Calculated properties

r²SCAN+U+rVV10 run on theophrastite (Ni(OH)2), (01-13) facet, terminated by H (out of NiH2) over O, NiH (out of NiH2) and O, from the bulk band edges finished: valence band maximum below the vacuum level = 4.39 eV
r²SCAN+D3(BJ) run on Sb6Se4Te5 (space group C2/m), sheet, 1 layer finished: valence band maximum below the vacuum level = 5.05 eV
r²SCAN+rVV10 run on Sm(NH2SO3)3·H2O(0 1 0) (space group P-1, #2), terminated by H over N, from the bulk band edges (remark: 4f levels left out) finished: valence band maximum below the vacuum level = 7.28 eV
DFT-PBEsol run on NiWO4(0 1 0) (space group P21/c, #14), thickness t = 7.0 Å finished: valence band maximum below the vacuum level = 6.54 eV
HSE06+D3 run on Mg2Al2Se5 (space group P-3m1), sheet, 2 layers finished: valence band maximum below the vacuum level = 5.47 eV
r²SCAN+rVV10 run on Ga2MoO6(1 1 0) (space group P42/mnm, #136) finished: valence band maximum below the vacuum level = 7.67 eV
DFT-r2SCAN run on Cs2CuInCl6(1 1 1) (space group Fm-3m, #225) finished: valence band maximum below the vacuum level = 4.97 eV
r²SCAN+rVV10 run on Cs3In2Br9 (space group P63/mmc), (0001) surface, ending in Cs over 3 Br, from the bulk band edges finished: valence band maximum below the vacuum level = 6.56 eV